DFT results

With r2SCAN, we obtain for Bi₂Pd₃RhO₈ [P1̄, #2] an elastic modulus c24 of 8.6 GPa, an elastic modulus c25 of 2.4 GPa, an elastic modulus c26 of -1.4 GPa, an elastic modulus c34 of 33.6 GPa, an elastic modulus c35 of -5.5 GPa and an elastic modulus c36 of -2.9 GPa.
Calculations on Na₄ZrMo₄O₁₆ [I4₁/a, #88] with r2SCAN yield an elastic modulus c16 of -7.2 GPa.
Calculations on Hf₂Ni₃Si [P6₃/mmc, #194] with r2SCAN yield an elastic modulus c11 of 334 GPa, an elastic modulus c12 of 108 GPa, an elastic modulus c13 of 119 GPa, an elastic modulus c33 of 370 GPa and an elastic modulus c44 of 81.0 GPa.
Calculations on Ga₂SnBi [P2₁/m, #11] with r²SCAN+rVV10 (remark: elastically unstable) yield an elastic modulus c46 of -1.9 GPa.
Calculations on Fe2OF2 [C2/c] with r²SCAN+U yield an elastic modulus c44 of 33.8 GPa, an elastic modulus c55 of 22.3 GPa, an elastic modulus c66 of 26.1 GPa, an elastic modulus c15 of 4.1 GPa, an elastic modulus c25 of 18.9 GPa and an elastic modulus c35 of 13.0 GPa.
With r2SCAN, we obtain for MgHfCoIr [F4̄3m, #216] an elastic modulus c11 of 226 GPa, an elastic modulus c12 of 118 GPa and an elastic modulus c44 of 85.7 GPa.
Calculations on CZTS [Pmn2₁, #31] with r2SCAN yield an elastic modulus c44 of 27.3 GPa, an elastic modulus c55 of 25.3 GPa and an elastic modulus c66 of 29.4 GPa.
Calculations on MnAl2Se2S2 [C2] with r²SCAN and HSE06 yield an elastic modulus c46 of -0.3 GPa.